{"compound": "CrCuSnTe₄", "space_group": "Imma", "method": "r2SCAN+rVV10", "DOS(E_F) [per eV per atom]": 0.22}
{"compound": "C₂GeTi₄", "space_group": "Cmcm", "method": "DFT (r2SCAN)", "DOS(E_F) [per eV per atom]": 0.44}
{"compound": "Cu₂Ga₂NiPdZr₂", "space_group": "P-4m2", "method": "DFT (r2SCAN)", "DOS(E_F) [per eV per atom]": 0.34}
{"compound": "In₂Ir₂RhY₃Zn", "space_group": "Amm2", "method": "DFT (r2SCAN)", "DOS(E_F) [per eV per atom]": 0.66}
{"compound": "C₂Nb₂V", "space_group": "C2/m", "method": "DFT (r2SCAN)", "DOS(E_F) [per eV per atom]": 0.41}
{"compound": "CsBeMnSe3", "space_group": "Cmcm", "method": "r2SCAN+rVV10", "DOS(E_F) [per eV per atom]": 0.36}
{"compound": "BaGeNiSr", "space_group": "R3m", "method": "r2SCAN+rVV10", "DOS(E_F) [per eV per atom]": 0.74}
{"compound": "MoNb₂Sb", "space_group": "Ama2", "method": "DFT (r2SCAN)", "DOS(E_F) [per eV per atom]": 0.49}
{"compound": "AuPd₅Zn₆", "space_group": "Cmmm", "method": "DFT (r2SCAN)", "DOS(E_F) [per eV per atom]": 0.23}
{"compound": "AuCu₂GaSe₄", "space_group": "I-42m", "method": "DFT (r2SCAN)", "DOS(E_F) [per eV per atom]": 0.71}
{"compound": "Au₂Sb₂Sr₃", "space_group": "C2/m", "method": "r2SCAN+rVV10", "DOS(E_F) [per eV per atom]": 0.43}
{"compound": "AlMgSc", "space_group": "P6₃/mmc", "method": "DFT (r2SCAN)", "DOS(E_F) [per eV per atom]": 0.70}
{"compound": "BaRh", "space_group": "R-3m", "method": "r2SCAN+rVV10", "DOS(E_F) [per eV per atom]": 1.09}
{"compound": "ordered Sr₀.₈₇₅Ca₀.₁₂₅", "space_group": "Fm-3m", "method": "DFT (r2SCAN)", "DOS(E_F) [per eV per atom]": 0.72}
{"compound": "P₂Sc₃", "space_group": "Pnma", "method": "DFT (r2SCAN)", "DOS(E_F) [per eV per atom]": 0.51}
{"compound": "Ca₃Ir₃La₂O₁₄", "space_group": "C2/m", "method": "DFT (r2SCAN)", "DOS(E_F) [per eV per atom]": 0.074}
{"compound": "Ag₃Au₄Sn₂", "space_group": "P-1", "method": "DFT (r2SCAN)", "DOS(E_F) [per eV per atom]": 0.23}
{"compound": "HfNb₆Ta", "space_group": "Amm2", "method": "DFT (r2SCAN)", "DOS(E_F) [per eV per atom]": 1.35}
{"compound": "Ag₂Al₇Ca₂La", "space_group": "R-3m", "method": "DFT (r2SCAN)", "DOS(E_F) [per eV per atom]": 0.39}
{"compound": "NbP₂Ti₂", "space_group": "P4/mbm", "method": "DFT (r2SCAN)", "DOS(E_F) [per eV per atom]": 0.60}
{"compound": "Ti2InSb3", "space_group": "P-4m2", "method": "DFT (r2SCAN)", "DOS(E_F) [per eV per atom]": 0.26}
{"compound": "P₃Pt₆Sm₂", "space_group": "I4₁/amd", "method": "DFT (r2SCAN)", "DOS(E_F) [per eV per atom]": 0.47}
{"compound": "Ag₂Al₂Sr", "space_group": "P4/nmm", "method": "DFT (r2SCAN)", "DOS(E_F) [per eV per atom]": 0.46}
{"compound": "CO₃Sc₄", "space_group": "Pm-3m", "method": "DFT (r2SCAN)", "DOS(E_F) [per eV per atom]": 0.29}